Crystal; Space group; Case; Theory; Result; expt.
ZnGeP2; I-42d, #122; -; HSE06; calculated band gap E_g with spin–orbit coupling (SOC) 1.87 eV; band gap 2.1 eV (single crystal, 300 K)
(111)-oriented type-II clathrate Ge surface; -; terminated by 6 Ge, with 3 Ge beneath; r2SCAN; surface energy 0.82 J m⁻²; Ge (phase not stated): surface energy 0.76 J/m² (single crystal, (111) face, 1209 K)
Hf2Ni5N; C2; -; the learned potential PET-OMATPES, at its own relaxed structure and not DFT's; "volume V after geometry optimisation with a machine-learned force field 12.17 Å³ per atom; formation energy ΔE_f with structures relaxed and evaluated by a machine-learned interatomic potential -0.655 eV per atom; ΔE_MLIP vs. competing phases (all phases MLIP-relaxed) 98 meV per atom"; -
Cu7Al; I4/mmm, #139; -; SevenNet-l3i5 (machine-learned potential); mean atomic volume 12.1 Å³ per atom; -